Computed values

Calculations on Ca(NH$_{3}$)$_{2}$Br$_{2}$ in No. 12 with r²SCAN+rVV10 yield a hull distance of 0.0 meV per atom, an atomisation energy per atom of 3.57 eV per atom and a crystal density of 2.31 g/cm^3.

Calculations on PaI$_{3}$Cl in No. 12 with r²SCAN+rVV10 yield a hull distance of 62 meV per atom, an atomisation energy per atom of 3.86 eV per atom, a crystal density of 5.06 g/cm^3 and a formation energy with SOC of -1.342 eV per atom.

Calculations on LiBaTiF$_{6}$ in No. 15 with r²SCAN+U yield a hull distance of 21 meV per atom and a crystal density of 3.73 g/cm^3.

With r²SCAN+U, we obtain for Na$_{3}$Cr$_{2}$VO$_{6}$ in No. 12 a hull distance of 4 meV per atom and a crystal density of 4.31 g/cm^3.

With r²SCAN, we obtain for Cu$_{3}$TeS$_{3}$F in No. 160 a hull distance of 91 meV per atom, an atomisation energy per atom of 3.44 eV per atom, a crystal density of 4.87 g/cm^3 and a formation energy with SOC of -0.473 eV per atom.

Calculations on LaCrPoO$_{6}$ in No. 163 with r²SCAN yield a hull distance of 137 meV per atom, an atomisation energy per atom of 5.07 eV per atom, a crystal density of 6.50 g/cm^3 and a formation energy with SOC of -2.035 eV per atom.

Calculations on SrCd2MnF8 in I-4 with r²SCAN+U yield a hull distance of 31 meV per atom and a crystal density of 5.26 g/cm^3.

Calculations on CaCuScTe$_{3}$ in No. 62 with r²SCAN+rVV10 yield a hull distance of 5 meV per atom, an atomisation energy per atom of 4.27 eV per atom, a crystal density of 5.51 g/cm^3 and a formation energy with SOC of -1.245 eV per atom.

With r²SCAN, we obtain for La$_{2}$TiTaN$_{5}$ in No. 36 a hull distance of 47 meV per atom, an atomisation energy per atom of 6.52 eV per atom, a crystal density of 7.72 g/cm^3 and a formation energy with SOC of -1.583 eV per atom.

Calculations on Sr$_{4}$N$_{2}$S in No. 63 with r²SCAN yield a hull distance of 28 meV per atom, an atomisation energy per atom of 3.98 eV per atom and a crystal density of 4.20 g/cm^3.

Calculations on AgSbS$_{2}$ in No. 62 with r²SCAN+rVV10 yield a hull distance of 16 meV per atom, an atomisation energy per atom of 3.27 eV per atom, a crystal density of 5.25 g/cm^3 and a formation energy with SOC of -0.238 eV per atom. Measurements on AgSbS2 (miargyrite, C2/c) find a density of 5.25 g/cm³ (specific gravity of mineral). Measurements on AgSbS2 (phase not stated) find a formation enthalpy of -103 kJ/mol (298 K, EMF).

Calculations on double perovskite Ba2MnMoO6 in Fm-3m with r²SCAN+U yield a hull distance of 0.0 meV per atom and a crystal density of 6.28 g/cm^3.